Simulation summary

## Rb3In3RuO8 in R-3m, no. 166
r²SCAN results
calculated E_g: 0.5 eV

## CsLi2Sb in Fm-3m, no. 225
HSE12 results
calculated E_g: 1.4 eV

## Sr2Ca2SiGeO8 in C2
vdW-DF-cx results
calculated E_g: 3.9 eV

## KS in Immm
HSE results
calculated E_g: 2.7 eV